Computed values

Ac2NI2Cl (space group Ibam, #72) was studied in r2SCAN+rVV10, where its quadrupole coupling size (Cl) equals 6.67 MHz and its highest NQR line (Cl) equals 3.38 MHz.